Crystal  Symmetry  Theory  Result
Ba2LiScO4  P4/mmm, #123  SevenNet-0 (machine-learned potential)  conventional cell volume 142.0 Å³; number of atoms in the cell 8
Ca2TiCrO6  P4/mmm  GGA-PBEsol  unit-cell volume (10 atoms) 108.6 Å³
Li3AgMgBeAl4Se2S8  P1  r²SCANh  unit cell volume 1630 Å³; number of formula units Z 4
KO4Cl  I-42m  GGA-PBEsol  conventional cell volume (12 atoms) 204.5 Å³